Calculated properties

## SnCo2Lu (space group Fm-3m, No. 225)
r²SCAN results
net moment: 0.00 μB/formula unit

## ZnFe8 (space group I4/mmm, No. 139)
GGA-PBEsol results
net moment: 17.43 μB/formula unit

## WTi3N5 (space group Cmmm, No. 65)
r²SCAN results
net moment: 0.00 μB/formula unit

## IrCuO2 (space group P63/mmc, No. 194)
r²SCAN results
net moment: 0.00 μB/formula unit

## AlGa26NbTi8BaO5 (space group Amm2, No. 38)
r²SCAN results
net moment: 0.00 μB/formula unit

## CoNi3Si2 (space group Pmn21)
r²SCAN results
remark: the magnetic order is undecided
net moment: 0.00 μB/formula unit

## FeMoB2 (space group I41md, No. 109)
GGA-PBE results
remark: another spin order may be lower
net moment: 1.75 μB/formula unit

## MnNi3O5 (space group C2/m, No. 12)
r2SCAN+U results
net moment: 0.00 μB/formula unit

## NbBe2N3 (space group Cc, No. 9)
r²SCAN results
net moment: 0.00 μB/formula unit

## VCl2·2H2O (space group C2/m, No. 12)
r2SCAN+U+rVV10 results
net moment: 0.00 μB/formula unit

## ZrGeSiO6 (space group P312, No. 149)
r²SCAN results
net moment: 0.00 μB/formula unit

## Pd2BiTe3 (space group P-3m1, No. 164)
r2SCAN+rVV10 results
net moment: 0.00 μB/formula unit